Calculated properties

| Compound | Symmetry | System | Method | Remark | Result |
|---|---|---|---|---|---|
| SrAgSF | P4/nmm, no. 129 | V$_{\mathrm{F}}$ center, in the growth that favours it most | r2SCAN with HSE06 band edges | The perfect crystal gains by a distortion that a defect or a carrier set off in another calculation, so it is probably unstable at 0 K, and these numbers are for the undistorted form | formation energy E$_f$ of the defect with charge +1 for a Fermi level at the top of the valence band 0.00 eV; formation energy E$_f$ of the defect with charge 0 for a Fermi level at the top of the valence band 2.30 eV |
| Ti$_3$O$_3$N$_2$ | Cm, no. 8 | H$_{\mathrm{i}}$ center, in the growth that favours it most | r2SCAN with HSE06 band edges | - | formation energy E$_f$ of the defect with charge +1 for a Fermi level at the top of the valence band -1.34 eV; formation energy E$_f$ of the defect with charge -1 for a Fermi level at the top of the valence band 4.53 eV |
| MgSi$_2$B$_{12}$ | Pnma, no. 62 | V$_{\mathrm{B}}$ center, site 4c at 0.35 0.25 0.35, in the growth that favours it most | r2SCAN with HSE06 band edges | - | formation energy E$_f$ of the defect with charge +1 for a Fermi level at the top of the valence band 2.46 eV; formation energy E$_f$ of the defect with charge 0 for a Fermi level at the top of the valence band 3.37 eV; formation energy E$_f$ of the defect with charge -1 for a Fermi level at the top of the valence band 4.94 eV; formation energy E$_f$ of the defect with charge -2 for a Fermi level at the top of the valence band 7.06 eV; formation energy E$_f$ of the defect with charge -3 for a Fermi level at the top of the valence band 9.89 eV |
| Zn2TeSe | R3m | Li on Zn's site, site 3a at 0 0 0.49, in the growth that favours it most | r2SCAN+rVV10 with HSE06 band edges | - | formation energy E$_f$ of the defect with charge 0 for a Fermi level at the top of the valence band 0.56 eV; formation energy E$_f$ of the defect with charge -1 for a Fermi level at the top of the valence band 0.63 eV |